rhombohedral silver nickel fluoride Ag7NiF12 (R-3, no. 148) by r²SCAN+U => on-site magnetic moment m_Ni 1.75 μ_B
tetragonal gadolinium scandium germanide GdScGe (I4/mmm, no. 139) by DFT-r2SCAN => on-site magnetic moment m_Gd 7.32 μ_B, on-site magnetic moment m_Sc 0.21 μ_B, on-site magnetic moment m_Ge -0.11 μ_B